DFT results

Calculations on Ca₂Pd₆ZnB [R3̄m] with r2SCAN meta-GGA yield an orbital-resolved DOS at EF for Ca 3d (eV⁻¹ per Ca atom) of 0.17, an orbital-resolved DOS at EF for Pd 4d (eV⁻¹ per Pd atom) of 0.12, an orbital-resolved DOS at EF for Zn 3d (eV⁻¹ per Zn atom) of 0.006 and an orbital-resolved DOS at EF for B 2p (eV⁻¹ per B atom) of 0.38.